Computed values

With DFT (r2SCAN), we obtain for ordered LaNi<sub>2</sub>Ga<sub>0.5</sub>Al<sub>0.5</sub> (space group P-3m1, #164) a nearest neighbours (Ni–Ga) of 2.45 Å, a nearest neighbours (Ni–Al) of 2.46 Å and a nearest neighbours (La–Ni) of 2.80 Å. With r2SCAN+rVV10, we obtain for Dy1 Pm1 Rb2 Se4 (space group P2/m, #10) a mean Bader basin volume (Rb) of 28.2 Å³, a mean Bader basin volume (Pm) of 19.3 Å³, a mean Bader basin volume (Dy) of 16.8 Å³ and a mean Bader basin volume (Se) of 38.6 Å³. With DFT (r2SCAN), we obtain for Al1 O3 Rh1 (space group R3c, #161) an energy above competing phases of 45 meV/atom. Calculations on AgHgVO4 (space group C2) with r2SCAN+SOC yield a undoped Seebeck coefficient with scattering by density of states (900 K) of -565 μV/K.